According to r2SCAN, triclinic Ba₃Sb₂P₄ (P1̄) has a cell volume V (Z = 4) of 1097 Å³ and a volume per atom of 30.46 Å³.
According to MACE-MPA-0 (machine-learned potential), orthorhombic LiCa₅Cd₅Sn (Imm2) has a unit cell volume of 653.4 Å³ and a number of formula units Z of 2.
At the PET-OMat-S (machine-learned potential) level, D03-ordered triiron aluminide shows a cell volume V (Z = 4) of 187.9 Å³.
At the r²SCAN+rVV10 level, monoclinic Rb₂SrZn₂Se₄ (C2/m) shows a conventional cell volume (18 atoms) of 520.7 Å³.